Computed values

- In₂GeS₄ (Pnma, orthorhombic), S interstitial (Sᵢ), optimal growth conditions for forming the defect: r2SCAN with HSE06 band edges (remark: further charges may be stable) formation energy with Fermi level at valence band top (charge 0) 1.69 eV, formation energy with Fermi level at valence band top (charge -2) 4.74 eV
- Hg₂Cd₃SeS₄ (I4̄m2, tetragonal), vacant S site (Va_S), Wyckoff position 4f (0, 0.5, 0.65), growth conditions most favorable for the defect: r2SCAN+rVV10 with HSE06 band edges (remark: further charges may be stable) formation energy with Fermi level at valence band top (charge +2) 0.27 eV, formation energy with Fermi level at valence band top (charge 0) 1.16 eV
- Na₂Ge₃P₃ (C2/m, monoclinic), vacant P site (Va_P), 4i site at (0.25, 0, 0.8), under the growth conditions most favorable for the defect: r2SCAN with HSE06 band edges formation energy with Fermi level at valence band top (charge +3) 2.46 eV, formation energy with Fermi level at valence band top (charge +2) 2.03 eV, formation energy with Fermi level at valence band top (charge +1) 1.54 eV, formation energy with Fermi level at valence band top (charge 0) 1.58 eV, formation energy with Fermi level at valence band top (charge -1) 2.36 eV
- MgBeSn₂As₄ (I4̄, tetragonal), vacant Mg site (Va_Mg), optimal growth conditions for forming the defect: r2SCAN+rVV10 with HSE06 band edges formation energy with Fermi level at valence band top (charge +4) 2.34 eV, formation energy with Fermi level at valence band top (charge +3) 1.83 eV, formation energy with Fermi level at valence band top (charge +2) 1.44 eV, formation energy with Fermi level at valence band top (charge +1) 1.50 eV, formation energy with Fermi level at valence band top (charge 0) 1.76 eV, formation energy with Fermi level at valence band top (charge -1) 2.60 eV
- GaAlP₂ (R3m, rhombohedral), Mg substituting for Al (Mg_Al), optimal growth conditions for forming the defect: r2SCAN with HSE06 band edges formation energy with Fermi level at valence band top (charge 0) 1.69 eV, formation energy with Fermi level at valence band top (charge -1) 1.76 eV
- KGeH3 (P21/m), As on Ge's site, in equilibrium with the phases into which the crystal would decompose: r2SCAN with HSE06 band edges formation energy with Fermi level at valence band top (charge +1) -0.37 eV, formation energy with Fermi level at valence band top (charge 0) 1.76 eV, formation energy with Fermi level at valence band top (charge -1) 3.52 eV
- NdOCl (P4/nmm), Mg on Nd's site, in the growth that favours it most: r2SCAN with HSE06 band edges (remark: further charges may be stable) formation energy with Fermi level at valence band top (charge +1) 1.80 eV, formation energy with Fermi level at valence band top (charge 0) 2.52 eV, formation energy with Fermi level at valence band top (charge -1) 3.54 eV
- β-Ba₂TiO₄, O interstitial (Oᵢ), optimal growth conditions for forming the defect: r2SCAN with HSE06 band edges (remark: further charges may be stable) formation energy with Fermi level at valence band top (charge +1) 0.70 eV, formation energy with Fermi level at valence band top (charge 0) 1.50 eV, formation energy with Fermi level at valence band top (charge -1) 4.07 eV, formation energy with Fermi level at valence band top (charge -2) 6.48 eV
- Ca₃Ga₂N₄ (C2/c, monoclinic), antisite Ca on the Ga sublattice (Ca_Ga), optimal growth conditions for forming the defect: r2SCAN with HSE06 band edges (remark: further charges may be stable) formation energy with Fermi level at valence band top (charge 0) 2.59 eV, formation energy with Fermi level at valence band top (charge -1) 3.26 eV
- Mg₃Al₁₄O₂₄ (Cm, monoclinic), Si substituting for Al (Si_Al), Wyckoff 2a (0.67, 0, 0.67), at the chemical potential limit that most favors the defect: r2SCAN with HSE06 band edges formation energy with Fermi level at valence band top (charge +1) -3.27 eV, formation energy with Fermi level at valence band top (charge -1) 7.77 eV
- Rb₂AgNbS₄ (Fddd, orthorhombic), Ti substituting for Nb (Ti_Nb), optimal growth conditions for forming the defect: r2SCAN+rVV10 with HSE06 band edges formation energy with Fermi level at valence band top (charge -1) 1.81 eV
- MgCd₃O₄ (Pmmm, orthorhombic), vacant Cd site (Va_Cd), 1c position, (x, y, z) = (0, 0, 0.5), growth chemical potentials minimizing the defect's E_form: r2SCAN with HSE06 band edges (remark: further charges may be stable) formation energy with Fermi level at valence band top (charge +2) 3.22 eV, formation energy with Fermi level at valence band top (charge +1) 3.76 eV, formation energy with Fermi level at valence band top (charge -1) 3.33 eV, formation energy with Fermi level at valence band top (charge -2) 3.38 eV
- Ge₂Sb₂Se₅ (P3̄m1, trigonal), vacant Se site (Va_Se), 2d (1/3, 2/3, z) with z = 0.41, growth limit where the defect's ΔHf is lowest: r2SCAN+rVV10 with HSE06 band edges (remark: further charges may be stable) formation energy with Fermi level at valence band top (charge +2) 0.34 eV, formation energy with Fermi level at valence band top (charge +1) 0.69 eV, formation energy with Fermi level at valence band top (charge 0) 0.82 eV
- BaLa₂ZnO₅ (I4/mcm, tetragonal), antisite La on the Zn sublattice (La_Zn), optimal growth conditions for forming the defect: r2SCAN with HSE06 band edges (remark: further charges may be stable) formation energy with Fermi level at valence band top (charge +1) 0.13 eV
- Pb₅ZrTi₄O₁₅ (Cmm2, orthorhombic), antisite Zr on the Ti sublattice (Zr_Ti), Wyckoff position 4e (0, 0.3, 0.45), at the chemical potential limit most favorable to the defect: r2SCAN with HSE06 band edges (remark: further charges may be stable) formation energy with Fermi level at valence band top (charge +2) 0.14 eV, formation energy with Fermi level at valence band top (charge 0) 0.16 eV
- Cd₄ZnS₅ (R3m, rhombohedral), antisite S on the Zn sublattice (S_Zn), optimal growth conditions for forming the defect: r2SCAN with HSE06 band edges formation energy with Fermi level at valence band top (charge +2) 0.63 eV, formation energy with Fermi level at valence band top (charge +1) 0.67 eV, formation energy with Fermi level at valence band top (charge 0) 1.32 eV, formation energy with Fermi level at valence band top (charge -1) 3.13 eV, formation energy with Fermi level at valence band top (charge -2) 5.00 eV
- TiS₂ (R3̄m, rhombohedral), Gd substituting for Ti (Gd_Ti), optimal growth conditions for forming the defect: r2SCAN+rVV10 with HSE06 band edges (remark: further charges may be stable) formation energy with Fermi level at valence band top (charge +1) 2.59 eV, formation energy with Fermi level at valence band top (charge -1) 1.94 eV
- Ca₂TiSnSi₂O₁₀ (P1̄, triclinic), N substituting for O (N_O), 2i site at (0.1, 0.68, 0.87), under the growth conditions most favorable for the defect: r2SCAN with HSE06 band edges (remark: further charges may be stable) formation energy with Fermi level at valence band top (charge +1) 1.73 eV, formation energy with Fermi level at valence band top (charge 0) 3.44 eV, formation energy with Fermi level at valence band top (charge -1) 5.56 eV
- NaCuZrS₃ (Cmcm, orthorhombic), Ni substituting for Zr (Ni_Zr), optimal growth conditions for forming the defect: r2SCAN with HSE06 band edges formation energy with Fermi level at valence band top (charge +2) 2.32 eV, formation energy with Fermi level at valence band top (charge +1) 1.88 eV, formation energy with Fermi level at valence band top (charge 0) 1.60 eV, formation energy with Fermi level at valence band top (charge -1) 1.88 eV, formation energy with Fermi level at valence band top (charge -2) 2.42 eV, formation energy with Fermi level at valence band top (charge -3) 4.21 eV
- high-temperature BaGeO₃, K substituting for Ba (K_Ba), optimal growth conditions for forming the defect: r2SCAN with HSE06 band edges formation energy with Fermi level at valence band top (charge +1) 1.64 eV, formation energy with Fermi level at valence band top (charge 0) 1.68 eV, formation energy with Fermi level at valence band top (charge -1) 3.19 eV
- stannite-type Cu₂ZnSiS₄, H interstitial (Hᵢ), optimal growth conditions for forming the defect: r2SCAN with HSE06 band edges formation energy with Fermi level at valence band top (charge +1) 0.99 eV, formation energy with Fermi level at valence band top (charge 0) 2.52 eV, formation energy with Fermi level at valence band top (charge -1) 3.34 eV
- zinc-blende InP (F-43m), interstitial Cl, in the growth that favours it most: r2SCAN+rVV10 with HSE06 band edges formation energy with Fermi level at valence band top (charge +1) 1.92 eV, formation energy with Fermi level at valence band top (charge -1) 4.06 eV
- MgHgSn₂P₄ (I4̄, tetragonal), O substituting for P (O_P), optimal growth conditions for forming the defect: r2SCAN+rVV10 with HSE06 band edges formation energy with Fermi level at valence band top (charge +1) 1.86 eV, formation energy with Fermi level at valence band top (charge -1) 3.95 eV
- Cs3IO5 (Cmcm), F on O's site, site 8g at 0.19 0.75 0.25, in equilibrium with the phases into which the crystal would decompose: r2SCAN with HSE06 band edges formation energy with Fermi level at valence band top (charge +1) -0.41 eV, formation energy with Fermi level at valence band top (charge 0) 1.25 eV, formation energy with Fermi level at valence band top (charge -1) 3.66 eV